{"formula": "La3Y2Al3O12", "sg": "Ia-3d", "case": "(211) surface", "xc": "DFT-r2SCAN", "remark": "may be polar", "γ_surf [J m⁻²]": 1.71}
{"formula": "(010) monoclinic AgZnGaSe₃ surface", "sg": "Cm, monoclinic", "xc": "DFT-r2SCAN", "γ_surf [J m⁻²]": 0.31}
{"formula": "(010) monoclinic GaAl₂N₃ surface", "sg": "Cc, monoclinic", "case": "4.7-Å-thick slab", "xc": "r2SCAN+rVV10+SOC", "remark": "doubtful: it includes the strain energy of another functional's geometry", "γ_surf [J m⁻²]": 2.57}
{"formula": "(010) orthorhombic Pt₃CuAl surface", "sg": "Cmcm, orthorhombic", "xc": "DFT-r2SCAN", "γ_surf [J m⁻²]": 1.68}
{"formula": "(311) cubic NpNi₄Pt surface", "sg": "F4̄3m, cubic", "xc": "DFT-r2SCAN", "γ_surf [J m⁻²]": 1.85}
{"formula": "(101̄2) hexagonal CaAcIn surface", "sg": "P6₃/mmc, hexagonal", "xc": "DFT-r2SCAN", "γ_surf [J m⁻²]": 0.85}
{"formula": "(101) orthorhombic Lu₂MgS₄ surface", "sg": "Pnma, orthorhombic", "xc": "DFT-r2SCAN", "γ_surf [J m⁻²]": 0.81}
{"formula": "(011) monoclinic PbW₂O₈ surface", "sg": "P2/c, monoclinic", "xc": "DFT-r2SCAN", "γ_surf [J m⁻²]": 0.43}
{"formula": "(110) tetragonal Na₄CdOF₄ surface", "sg": "P4/mmm, tetragonal", "xc": "DFT-r2SCAN", "γ_surf [J m⁻²]": 0.49}
{"formula": "MnCo2Ga8", "sg": "Cmmm", "case": "(001) surface", "xc": "DFT-r2SCAN", "γ_surf [J m⁻²]": 1.16}
{"formula": "Fe3Co2Al8", "sg": "I-43m", "case": "(110) surface", "xc": "DFT-r2SCAN", "γ_surf [J m⁻²]": 1.52}
{"formula": "Sc5Rh2Al4", "sg": "Pbam", "case": "(011) surface", "xc": "DFT-r2SCAN", "γ_surf [J m⁻²]": 1.70}
{"formula": "(010) orthorhombic CaB₂C₁₄ surface", "sg": "Fmm2, orthorhombic", "xc": "DFT-r2SCAN", "γ_surf [J m⁻²]": 0.51}
{"formula": "orthorhombic sodium copper trifluoride (NaCuF₃)", "sg": "Pnma, orthorhombic", "case": "(100) slab, 8.3-Å-thick slab", "xc": "DFT (LDA)", "remark": "doubtful: it includes the strain energy of another functional's geometry", "γ_surf [J m⁻²]": 0.46}
{"formula": "(112̄0) rhombohedral Ba₂AuO₂I surface", "sg": "R3̄m, rhombohedral", "case": "6.5-Å-thick slab", "xc": "DFT-HSE06", "γ_surf [J m⁻²]": 0.41}
{"formula": "Y2TeO6", "sg": "P321", "case": "(01-11) surface", "xc": "DFT-r2SCAN", "γ_surf [J m⁻²]": 1.37}